Computed values

Q: What does r2SCAN+rVV10 give for MnCd₃Te₄ (#25)?
A: The m_e* (DOS) is 0.18 m_0, the conduction band effective density of states N_c at room temperature is 1.8e+18 per cm³, the gap to the next-higher conduction band in the same spin channel is 0.57 eV, the hole effective mass m_h* is 0.84 m_0, the hole DOS effective mass is 1.6 m_0 and the effective valence band density of states (300 K) is 5e+19 per cm³.

Q: What does r2SCAN+rVV10 give for LiCaBr3 (P21/m)?
A: The m_e* (DOS) is 1.1 m_0, the conduction band effective density of states N_c at room temperature is 2.9e+19 per cm³, the energy distance from the lowest conduction band to the next is 0.20 eV, the hole effective mass m_h* is 1.9 m_0, the hole DOS effective mass is 2.1 m_0 and the effective valence band density of states (300 K) is 7.9e+19 per cm³.

Q: What does DFT-r2SCAN give for cotunnite-type SrH₂?
A: The m_e* (DOS) is 1.7 m_0, the conduction band effective density of states N_c at room temperature is 5.3e+19 per cm³, the energy distance from the lowest conduction band to the next is 0.00 eV, the hole effective mass m_h* is 2.7 m_0, the hole DOS effective mass is 4.2 m_0 and the effective valence band density of states (300 K) is 2.2e+20 per cm³.

Q: What does r2SCAN+U+rVV10 give for MoAgCsBr₆ (#5)?
A: The m_e* (DOS) is 12 m_0, the conduction band effective density of states N_c at room temperature is 1e+21 per cm³, the gap to the next-higher conduction band in the same spin channel is 2.68 eV, the hole effective mass m_h* is 9.4 m_0, the hole DOS effective mass is 9.1 m_0 and the effective valence band density of states (300 K) is 6.8e+20 per cm³.

Q: What does r2SCAN+U give for AcCr3(BO3)4 (R32)?
A: The m_e* (DOS) is 4.8 m_0, the conduction band effective density of states N_c at room temperature is 2.6e+20 per cm³, the gap to the next-higher conduction band in the same spin channel is 0.11 eV, the energy offset to the CBM of the other spin channel is 0.20 eV, the hole effective mass m_h* is 7.3 m_0 and the hole DOS effective mass is 6.2 m_0.

Q: What does r2SCAN+rVV10 give for C₁₀H₁₄Br₂ClN (#2)?
A: The m_e* (DOS) is 4.8 m_0, the conduction band effective density of states N_c at room temperature is 2.7e+20 per cm³, the energy distance from the lowest conduction band to the next is 0.01 eV, the hole effective mass m_h* is 4.0 m_0, the hole DOS effective mass is 6.6 m_0 and the effective valence band density of states (300 K) is 4.3e+20 per cm³.

Task: estimate the r2SCAN+rVV10 result for Li₂NaICl₆ (#1).
Answer: m_e* (DOS) 3.4 m_0, conduction band effective density of states N_c at room temperature 1.6e+20 per cm³, energy distance from the lowest conduction band to the next 0.11 eV, hole effective mass m_h* 3.7 m_0, hole DOS effective mass 4.8 m_0 and effective valence band density of states (300 K) 2.6e+20 per cm³

Task: estimate the r2SCAN+U result for Na₅NiO₅C (#25).
Answer: m_e* (DOS) 0.80 m_0, conduction band effective density of states N_c at room temperature 1.8e+19 per cm³, gap to the next-higher conduction band in the same spin channel 0.68 eV, hole DOS effective mass 19 m_0, effective valence band density of states (300 K) 2e+21 per cm³ and spacing between the uppermost valence band and the next one of like spin 0.46 eV

Q: What does DFT-r2SCAN give for PdCuY₂O₆ (#14)?
A: The m_e* (DOS) is 4.0 m_0, the conduction band effective density of states N_c at room temperature is 2e+20 per cm³, the gap to the next-higher conduction band in the same spin channel is 0.00 eV, the energy offset to the CBM of the other spin channel is 0.93 eV, the hole effective mass m_h* is 1.1 m_0 and the hole DOS effective mass is 2.1 m_0.

Q: What does r2SCAN+rVV10 give for Ho₂PrNa₃Se₆ (#12)?
A: The m_e* (DOS) is 1.3 m_0, the conduction band effective density of states N_c at room temperature is 3.7e+19 per cm³, the energy distance from the lowest conduction band to the next is 0.36 eV, the hole effective mass m_h* is 0.87 m_0, the hole DOS effective mass is 1.6 m_0 and the effective valence band density of states (300 K) is 5e+19 per cm³.

Task: estimate the DFT-r2SCAN result for Tl3Pu2TiS6 (C2/m).
Answer: m_e* (DOS) 6.2 m_0, conduction band effective density of states N_c at room temperature 3.9e+20 per cm³, gap to the next-higher conduction band in the same spin channel 0.00 eV, energy offset to the CBM of the other spin channel 0.47 eV, hole effective mass m_h* 5.6 m_0 and hole DOS effective mass 4.3 m_0

Task: estimate the r2SCAN+U result for MnRb₂F₆ (#186).
Answer: m_e* (DOS) 17 m_0, conduction band effective density of states N_c at room temperature 1.8e+21 per cm³, gap to the next-higher conduction band in the same spin channel 0.00 eV, energy offset to the CBM of the other spin channel 0.66 eV, hole effective mass m_h* 44 m_0 and hole DOS effective mass 33 m_0

Q: What does r2SCAN+rVV10 give for K₂SBr₂Cl₄ (#87)?
A: The m_e* (DOS) is 1.3 m_0, the conduction band effective density of states N_c at room temperature is 3.7e+19 per cm³, the energy distance from the lowest conduction band to the next is 1.13 eV, the hole effective mass m_h* is 1.5 m_0, the hole DOS effective mass is 1.9 m_0 and the effective valence band density of states (300 K) is 6.5e+19 per cm³.

Q: What does DFT-r2SCAN give for NaSi3BO8 (P-1)?
A: The m_e* (DOS) is 0.51 m_0, the conduction band effective density of states N_c at room temperature is 9.2e+18 per cm³, the energy distance from the lowest conduction band to the next is 2.35 eV, the hole effective mass m_h* is 19 m_0, the hole DOS effective mass is 12 m_0 and the effective valence band density of states (300 K) is 1e+21 per cm³.

Q: What does r2SCAN+rVV10 give for C₁₆H₁₁ClOSe (#2)?
A: The m_e* (DOS) is 8.1 m_0, the conduction band effective density of states N_c at room temperature is 5.8e+20 per cm³, the energy distance from the lowest conduction band to the next is 0.23 eV, the hole effective mass m_h* is 16 m_0, the hole DOS effective mass is 12 m_0 and the effective valence band density of states (300 K) is 1.1e+21 per cm³.

Task: estimate the r2SCAN+U result for AuNiF₅ (#15).
Answer: m_e* (DOS) 18 m_0, conduction band effective density of states N_c at room temperature 1.9e+21 per cm³, gap to the next-higher conduction band in the same spin channel 0.01 eV, hole effective mass m_h* 5.2 m_0, hole DOS effective mass 12 m_0 and effective valence band density of states (300 K) 1e+21 per cm³

Q: What does DFT-r2SCAN give for monoclinic Nb₂SrO₆?
A: The m_e* (DOS) is 2.9 m_0, the conduction band effective density of states N_c at room temperature is 1.3e+20 per cm³, the energy distance from the lowest conduction band to the next is 0.05 eV, the hole effective mass m_h* is 7.9 m_0, the hole DOS effective mass is 9.6 m_0 and the effective valence band density of states (300 K) is 7.5e+20 per cm³.

Q: What does r2SCAN+rVV10 give for InMg₂Rb₂Br₇ (#139)?
A: The m_e* (DOS) is 0.74 m_0, the conduction band effective density of states N_c at room temperature is 1.6e+19 per cm³, the energy distance from the lowest conduction band to the next is 0.05 eV, the hole effective mass m_h* is 2.3 m_0, the hole DOS effective mass is 4.2 m_0 and the effective valence band density of states (300 K) is 2.2e+20 per cm³.

Task: estimate the DFT-r2SCAN result for Pt₄Ti₃Sb₄ (#121).
Answer: m_e* (DOS) 0.97 m_0, conduction band effective density of states N_c at room temperature 2.4e+19 per cm³, energy distance from the lowest conduction band to the next 0.18 eV, hole effective mass m_h* 0.81 m_0, hole DOS effective mass 2.3 m_0 and effective valence band density of states (300 K) 9e+19 per cm³

Q: What does r2SCAN+rVV10 give for ZrIn₂F₆ (#164)?
A: The m_e* (DOS) is 1.1 m_0, the conduction band effective density of states N_c at room temperature is 3e+19 per cm³, the energy distance from the lowest conduction band to the next is 1.57 eV, the hole effective mass m_h* is 0.34 m_0, the hole DOS effective mass is 0.72 m_0 and the effective valence band density of states (300 K) is 1.5e+19 per cm³.